Computed values

Crystal; Symmetry; Functional; Result
AgCuInF6; C2/c; HSE06; highest Cu on-site moment magnitude within atom-centered spheres 0.83 μ_B
Zn2FeNpO6; No. 2; HSE06; "highest Fe on-site moment magnitude within atom-centered spheres 4.08 μ_B; highest Np on-site moment magnitude within atom-centered spheres 1.79 μ_B"
Li3V2O4F2; No. 11; HSE06; highest V on-site moment magnitude within atom-centered spheres 1.49 μ_B
Rb2LiUCl6; Fm-3m; HSE06; highest U on-site moment magnitude within atom-centered spheres 2.70 μ_B